DFT results

We ran r2SCAN+rVV10 on glassy SiO2-MgO-Y2O3 (34 mol% MgO and 6.4 mol% Y2O3, balance SiO2) (remark: a learned potential made the glass; this method failed its lab check; its conductivities tend to be low) and found that its Allen–Feldman thermal conductivity κ_AF at 300 K is 0.899 W m⁻¹ K⁻¹ and its heat diffusivity at 300 K is 0.428 mm²/s.
When electrons in Sr5SnSe6 (C2/m) is calculated with HSE06 + SOC, the 900 K Seebeck coefficient when doped to 1e+18 carriers per cubic centimeter is -630 uV/K, the 900 K Seebeck coefficient when doped to 1e+19 carriers per cubic centimeter is -432 uV/K, the 900 K Seebeck coefficient when doped to 1e+20 carriers per cubic centimeter is -238 uV/K and the 900 K Seebeck coefficient when doped to 1e+21 carriers per cubic centimeter is -75 uV/K.
We ran HSE06 on ZrNbO4 (P21/c) and found that its calculated band-gap energy is 1.13 eV.
When F on Se's site in Ag2Ga2Te3Se (C2) (in the growth that favours it most) is calculated with r2SCAN+rVV10 with HSE06 band edges, the defect formation energy at mid-gap is 1.77 eV.